Calculated properties

r²SCAN gives monoclinic InCsP<sub>2</sub>O<sub>7</sub> (space group P2<sub>1</sub>/c) (300 K) an isochoric volumetric heat capacity of 1.82 MJ/(m³ K).
r²SCAN+rVV10 predicts that C8H4CuN4NiS4 (space group P42/mmc) (at 300 K) has an isochoric volumetric heat capacity of 1.23 MJ/(m³ K).
r²SCAN predicts that kosnarite (KZr<sub>2</sub>P<sub>3</sub>O<sub>12</sub>) (300 K) has an isochoric volumetric heat capacity of 1.87 MJ/(m³ K).
r²SCAN gives monoclinic V<sub>4</sub>SnO<sub>12</sub> (space group C2) (300 K) an isochoric volumetric heat capacity of 2.01 MJ/(m³ K).
r²SCAN+U predicts that orthorhombic CrSr<sub>2</sub>O<sub>4</sub>Cl (space group Pbcm) (600 K) has an isochoric volumetric heat capacity of 2.23 MJ/(m³ K).